Computed values

Co1 Ni2 O6 Rb1 (P-31m, #162), temperature: 300; r2SCAN+U; lattice thermal conductivity in its best direction at 300 K by the Boltzmann equation in r2SCAN+U: 60.04 W/(m K); lattice thermal conductivity in r2SCAN+U at 300 K in the worst direction: 1.84 W/(m K); ratio of the lattice thermal conductivity in r2SCAN+U at 300 K in the best direction to that in the worst: 32.7; mean lattice thermal conductivity with one isotope of each element at 300 K by the Boltzmann equation in r2SCAN+U: 45.25 W/(m K); mean width of the phonons, as a share of their frequency, in r2SCAN+U at 300 K: 0.6 %; share of the heat-carrying phonons' scattering that is by four-phonon collisions at 300 K by the Boltzmann equation in r2SCAN+U: 8 %